Calculated properties

Crystal	Symmetry	Case	Method	Energy barrier for 3D migration [eV]
Pm$_3$SmO$_6$	R$\bar{3}$	O vacancy diffusion, ion charge: -2, path: the easiest that leads in all three directions	r2SCAN on a learned potential's paths	1.04
6H-ZnS	-	S vacancy diffusion, ion charge: -2, path: the easiest that leads in all three directions	r2SCAN on a learned potential's paths	1.85
Mg$_3$Ti$_9$O$_{20}$	P1	Mg vacancy diffusion, ion charge: 2, path: the easiest that leads in all three directions	r2SCAN+U on a learned potential's paths	3.99